Simulation summary

Task: estimate the r2SCAN meta-GGA result for CsCl-type YIr.
Answer: Y 4d projected DOS at the Fermi level (states/eV per Y atom) 0.11 and Ir 5d projected DOS at the Fermi level (states/eV per Ir atom) 0.31

Q: What does r2SCAN meta-GGA give for Sc$_{3}$AgO in Pm$\bar{3}$m?
A: The Sc 3d projected DOS at the Fermi level (states/eV per Sc atom) is 0.93, the Ag 4d projected DOS at the Fermi level (states/eV per Ag atom) is 0.064 and the O 2p projected DOS at the Fermi level (states/eV per O atom) is 0.005.

Q: What does r2SCAN meta-GGA give for MgTi3N in Pm-3m?
A: The Ti 3d projected DOS at the Fermi level (states/eV per Ti atom) is 0.90 and the N 2p projected DOS at the Fermi level (states/eV per N atom) is 0.042.

Q: What does r2SCAN meta-GGA give for Ti$_{2}$Rh$_{3}$In$_{2}$ in R$\bar{3}$m?
A: The Ti 3d projected DOS at the Fermi level (states/eV per Ti atom) is 0.50, the Rh 4d projected DOS at the Fermi level (states/eV per Rh atom) is 0.20, the In 5s projected DOS at the Fermi level (states/eV per In atom) is 0.041 and the In 5p projected DOS at the Fermi level (states/eV per In atom) is 0.24.

Task: estimate the r2SCAN+rVV10 result for Sc$_{3}$Te$_{4}$ in C2/m.
Answer: Sc 3d projected DOS at the Fermi level (states/eV per Sc atom) 0.66, Te 5s projected DOS at the Fermi level (states/eV per Te atom) 0.002 and Te 5p projected DOS at the Fermi level (states/eV per Te atom) 0.048

Task: estimate the r2SCAN meta-GGA result for Sr$_{2}$MgAg$_{3}$ in Fmmm.
Answer: Sr 4d projected DOS at the Fermi level (states/eV per Sr atom) 0.64 and Ag 4d projected DOS at the Fermi level (states/eV per Ag atom) 0.028

Q: What does r2SCAN meta-GGA give for TiPd$_{6}$Cu$_{5}$ in Cmmm?
A: The Ti 3d projected DOS at the Fermi level (states/eV per Ti atom) is 0.66, the Pd 4d projected DOS at the Fermi level (states/eV per Pd atom) is 0.18 and the Cu 3d projected DOS at the Fermi level (states/eV per Cu atom) is 0.13.

Task: estimate the r2SCAN meta-GGA result for Ca2RhO3 in Immm.
Answer: Ca 3d projected DOS at the Fermi level (states/eV per Ca atom) 0.019, Rh 4d projected DOS at the Fermi level (states/eV per Rh atom) 0.69 and O 2p projected DOS at the Fermi level (states/eV per O atom) 0.074

Q: What does r2SCAN meta-GGA give for Fe$_{3}$RhSb$_{8}$ in P2/m?
A: The Fe 3d projected DOS at the Fermi level (states/eV per Fe atom) is 0.54, the Rh 4d projected DOS at the Fermi level (states/eV per Rh atom) is 0.26, the Sb 5s projected DOS at the Fermi level (states/eV per Sb atom) is 0.014 and the Sb 5p projected DOS at the Fermi level (states/eV per Sb atom) is 0.14.

Task: estimate the r2SCAN meta-GGA result for Mg$_{5}$AuIn$_{4}$ in P4/mmm.
Answer: Au 5d projected DOS at the Fermi level (states/eV per Au atom) 0.047, In 5s projected DOS at the Fermi level (states/eV per In atom) 0.12 and In 5p projected DOS at the Fermi level (states/eV per In atom) 0.45

Task: estimate the r2SCAN meta-GGA result for Mg3IrBi in Pmma, orthorhombic.
Answer: Ir 5d projected DOS at the Fermi level (states/eV per Ir atom) 0.33, Bi 6s projected DOS at the Fermi level (states/eV per Bi atom) 0.035 and Bi 6p projected DOS at the Fermi level (states/eV per Bi atom) 0.44

Q: What does r2SCAN meta-GGA give for V$_{2}$Ni$_{6}$Cu in P4$_{2}$/mnm?
A: The V 3d projected DOS at the Fermi level (states/eV per V atom) is 1.20, the Ni 3d projected DOS at the Fermi level (states/eV per Ni atom) is 0.72 and the Cu 3d projected DOS at the Fermi level (states/eV per Cu atom) is 0.16.

Task: estimate the r2SCAN meta-GGA result for SrPdZnSi2 in I-4m2.
Answer: Sr 4d projected DOS at the Fermi level (states/eV per Sr atom) 0.29, Pd 4d projected DOS at the Fermi level (states/eV per Pd atom) 0.24, Zn 3d projected DOS at the Fermi level (states/eV per Zn atom) 0.015 and Si 3p projected DOS at the Fermi level (states/eV per Si atom) 0.36

Task: estimate the r2SCAN meta-GGA result for NiPt$_{2}$Cu in P4/mmm.
Answer: Ni 3d projected DOS at the Fermi level (states/eV per Ni atom) 1.05, Pt 5d projected DOS at the Fermi level (states/eV per Pt atom) 0.47 and Cu 3d projected DOS at the Fermi level (states/eV per Cu atom) 0.27

Task: estimate the r2SCAN meta-GGA result for YCuGa in Pnma.
Answer: Y 4d projected DOS at the Fermi level (states/eV per Y atom) 0.73, Cu 3d projected DOS at the Fermi level (states/eV per Cu atom) 0.13, Ga 4s projected DOS at the Fermi level (states/eV per Ga atom) 0.021 and Ga 4p projected DOS at the Fermi level (states/eV per Ga atom) 0.55

Task: estimate the r2SCAN meta-GGA result for Y$_{2}$TiAlN in P4/mmm.
Answer: Y 4d projected DOS at the Fermi level (states/eV per Y atom) 0.50, Ti 3d projected DOS at the Fermi level (states/eV per Ti atom) 0.56, Al 3p projected DOS at the Fermi level (states/eV per Al atom) 0.13 and N 2p projected DOS at the Fermi level (states/eV per N atom) 0.015